Within r2SCAN meta-GGA, hexagonal TiCrC [P$\bar{6}$2m, hexagonal] is found to have an E$_{hull}$ of 300 meV atom⁻¹, a cohesive energy (E$_{coh}$) of 5.62 eV/atom, a D(E$_F$) of 0.21 per eV per atom, a bare electronic specific heat coefficient γ of 1.50 mJ/(mol K²) and a density of 6.09 g cm⁻³.

Within PET-MAD, harmonic, at constant volume, on a structure that the potential relaxed and DFT didn't, B2SeS2 [C2/c] is found to have a harmonic phonon heat capacity at 298 K calculated with a machine-learned potential of 89.0 J/(mol K).

tetragonal Y$_2$NiPt$_4$Ga$_3$ [P$\bar{4}$m2, tetragonal] was studied in r2SCAN meta-GGA, where its E$_{hull}$ equals 59 meV atom⁻¹, its cohesive energy (E$_{coh}$) equals 5.36 eV/atom, its D(E$_F$) equals 0.47 per eV per atom, its bare electronic specific heat coefficient γ equals 11.1 mJ/(mol K²), its density equals 11.44 g cm⁻³ and its formation enthalpy with spin-orbit coupling equals -0.935 eV/atom.

Ba2LaF6 [Immm] was studied in r2SCAN meta-GGA, where its C$_V$,m at 50 K equals 55.8 J/(mol K), its C$_V$,m at 100 K equals 131.4 J/(mol K), its C$_V$,m at 200 K equals 190.8 J/(mol K), its C$_V$,m at 298 K equals 207.9 J/(mol K), its C$_V$,m at 600 K equals 220.5 J/(mol K) and its C$_V$,m at 1000 K equals 223.2 J/(mol K).